Simulation summary

Within AM05, tetragonal GaBP$_2$ (space group P-4m2, #115) is found to have a cell volume (Z = 1) of 62.82 Å³.
Within DFT (r2SCAN), CaBi2Ta2O9 (space group Cmc21) is found to have a cell volume (Z = 4) of 749.8 Å³.
Within optB86b-vdW, trigonal Ag$_3$O (space group P-31m, #162) is found to have a cell volume of 121.8 Å³, a number of atoms in the cell of 8 and a volume per atom of 15.22 Å³.
tetragonal Cd$_2$STe (space group P4/mmm, #123) was studied in DFT (r2SCAN), where its cell volume equals 97.57 Å³, its number of formula units Z equals 1 and its volume per atom equals 24.39 Å³.
Within hybrid DFT (HSE06), Hf4PtPd (space group P4/mmm) is found to have a cell volume (6 atoms) of 116.9 Å³.
Within SCAN+rVV10, BiSb3S6 (space group Pm) is found to have a cell volume (Z = 1) of 250.9 Å³ and a volume per atom of 25.09 Å³.
cubic RuSn (space group Pm-3m, #221) was studied in DFT-PBEsol, where its cell volume (Z = 1) equals 32.80 Å³.
rhombohedral Hf$_2$ZrN$_2$ (space group R-3m, #166) was studied in HSE12, where its cell volume (hexagonal axes, 15 atoms) equals 209.8 Å³.